## GeSSe (space group P3m1), sheet, 1 layer
PBE+D3(BJ) results
energy of cleavage: 0.36 J/m²

## KAg$_3$Se$_2$ (space group C2/m, No. 12)
r2SCAN results
D$_{calc}$: 5.96 g/cm3
formation energy ΔE$_{cp}$ relative to the most competing phases: -8 meV atom⁻¹
E$_{coh}$ per atom: 2.93 eV per atom

## Pb$_3$Zr$_2$S$_3$ (space group P-6m2, No. 187), ISPIN = 1
r2SCAN results
B$_0$: 62 GPa

## HfZnAl$_2$ (space group P4$_2$/mmc, No. 131)
r2SCAN results
V/N: 16.3 A^3/atom

## La$_4$Gd$_2$Pb$_2$C (space group I4/mmm, No. 139)
r²SCAN+rVV10 results
G-modulus: 29 GPa
modulus of elasticity in tension: 74 GPa

## B1 BaO
PBEsol results
V/N: 20.7 A^3/atom

## Cs2P4S11 (space group P1)
r²SCAN+rVV10 results
formation energy per atom: -0.55 eV per atom

## PtTe (space group R-3m)
r²SCAN+rVV10 results
formation energy per atom: -0.37 eV per atom

## Li3Cu2Be (space group P-3m1)
r2SCAN results
formation energy per atom: 0.05 eV per atom

## BaCaCdBiAs (space group Cmc2$_1$, No. 36)
HSE06 results
calculated minimum direct energy gap: 0.76 eV
D$_{calc}$: 5.92 g/cm3
formation energy ΔE$_{cp}$ relative to the most competing phases: 17 meV atom⁻¹

## Ba$_2$EuS$_6$ (space group C2, No. 5)
r2SCAN results
formation energy per atom: -1.60 eV per atom

## sp-BeP$_2$N$_4$
r2SCAN results
D$_{calc}$: 3.98 g/cm3
formation energy ΔE$_{cp}$ relative to the most competing phases: 259 meV atom⁻¹
E$_{coh}$ per atom: 4.84 eV per atom

## MnGa$_2$ (space group P4/mmm, No. 123)
r²SCAN+rVV10 results
D$_{calc}$: 7.28 g/cm3
formation energy ΔE$_{cp}$ relative to the most competing phases: 17 meV atom⁻¹
E$_{coh}$ per atom: 3.35 eV per atom
electronic DOS g(E$_F$): 0.39 per eV per atom

## hexagonal diamond Si (space group P63/mmc)
r2SCAN results
formation energy per atom: 0.01 eV per atom

## Sr$_2$HfZrO$_6$ (space group I4/m, No. 87)
PBEsol results
calculated E$_g$ (direct): 3.915 eV

## Cs$_2$Ni$_3$RhAs$_4$ (space group P-4m2, No. 115)
PBE results
magnetic moment: 0.00 Bohr magnetons per atom